Calculations on 2L-Ca3Cu2O4Br2 with r²SCAN+rVV10 yield a work of separation of 0.292 J/m^2, an interlayer shear stiffness of 24.4 GPa/nm and a vdW gap between facing atomic planes of 2.720 Å.

With DFT (r2SCAN), we obtain for monoclinic Ca2NiN2 in C2/m, #12 a Ca 3d contribution to N(EF) in states per eV per Ca atom of 0.025, a Ni 3d contribution to N(EF) in states per eV per Ni atom of 0.14 and a N 2p contribution to N(EF) in states per eV per N atom of 0.072.

Calculations on orthorhombic AgCrF4 in Pmna, #53 with r²SCAN+U yield a TN of 13 K, a molecular-field ordering temperature of 25 K, a paramagnetic Curie temperature θp of -23 K, an energy width of the spin-wave spectrum of 4.6 meV, a largest spin-wave velocity of 1.8 km/s and a lowest spin-wave speed c_min of 0.27 km/s.

With r²SCAN+rVV10, we obtain for triclinic NaSeBr4 in P-1, #2 a shortest Se–Br bond length of 2.53 Å and a shortest Na–Br bond length of 2.91 Å.